Computed values

| Formula | Space group | System | Theory | Remark | Result | expt. |
|---|---|---|---|---|---|---|
| HfMoP | P-62m | spin polarization neglected | r²SCAN | - | ΔEf -1.03 eV per atom | - |
| Ca2ThTe4 | Cmmm | - | r²SCAN | - | dimensionless Fröhlich parameter α (holes) 2.09; Eb of the large hole polaron 48.5 meV; high-frequency relative permittivity used in polaron modelling 6.18; total (electronic + ionic) dielectric constant used for polaron modeling 12.3; mean longitudinal optical phonon energy ħω_LO 23 meV | - |
| β-cristobalite-type GeO2 | I-42d | - | PBE | - | ρ 3.46 g/cm³; cohesive energy Ec 4.92 eV per atom | GeO2 (phase not stated): cohesive energy = 5.01 eV per atom (heats of formation); GeO2 (rutile, P42/mnm): density = 6.286 g/cm³ (293 K, X-ray) |
| Fe2CoPt2Ni3 | Pmm2 | - | EAM (force field) | - | average volume per atom 11.7 Å3/atom | - |
| CaPa2N4 | Fd-3m | - | r²SCAN | - | ρ 7.55 g/cm³; energy relative to competing phases 55 meV/atom; cohesive energy Ec 6.62 eV per atom | - |
| L12 AlCu3 | Pm-3m | - | PBE | doubtful: it includes the strain energy of another functional's geometry | ΔE_mix vs. Fm-3m Cu and Fm-3m Al -176.2 meV/atom | - |
| CaUAs2 | R-3m | - | r²SCAN | - | ΔEf -1.31 eV per atom | - |
| Ba2Rh3Pd | R-3m | wavelength: 633, thickness: 10 | PBEsol, from the optical spectrum | - | plasma frequency of the Drude term 3.68 eV | - |
| ScAlN2 | R3m | [1-100] axis strained uniaxially by +0.8% | LDA | doubtful | harmonic mean of the directional hole effective masses 2.165 m0 | - |
| rock-salt ScS | Fm-3m | at 5 GPa | PBEsol | - | bulk modulus B 132 GPa | - |
| Na5LiSb2 | P4/nmm | - | r2SCAN+rVV10 | - | ρ 3.14 g/cm³; energy relative to competing phases 19 meV/atom; cohesive energy Ec 2.18 eV per atom | - |
| HfNbB2 | R-3m | on the lattice of HfNbC2 | PBEsol | - | resistivity ρ at 300 K 5.7 uOhm cm | - |
| hexagonal VSi2 | - | (0001) surface, thickness t = 8.4 Å | PBEsol | - | average nearest-neighbor distance ⟨dNN⟩ 2.465 Å; slab thickness between the outermost nuclei 6.426 Å; shortest nearest-neighbor distance 2.422 Å | - |
| LaMg2I7 | C2/m | - | r2SCAN+rVV10 | - | ρ 4.87 g/cm³; energy relative to competing phases 11 meV/atom; cohesive energy Ec 3.24 eV per atom | - |
| A7 Sb | - | biaxial ε∥ = +2%, (0001) plane | optB88-vdW | - | calculated VBM–CBM gap 0.00 eV | unstrained Sb (amorphous): band gap = 0.1 eV |
| RbSbO2 | C2/c | - | r2SCAN+rVV10 | - | bulk modulus B 31 GPa | - |